| Compound | Symmetry | Theory | Quadrupole coupling size (Mg) [MHz] | Highest NQR line (Mg) [MHz] | Field gradient Vzz (Sb) [×10²¹ V/m²] | Field gradient's asymmetry (Sb) | Quadrupole coupling size (Sb) [MHz] | Highest NQR line (Sb) [MHz] |
|---|---|---|---|---|---|---|---|---|
| monoclinic MgCuSbSe$_3$ | P2$_1$/m | r2SCAN | 11.5 | 3.43 | -15.5 | 0.23 | 203 | 60.4 |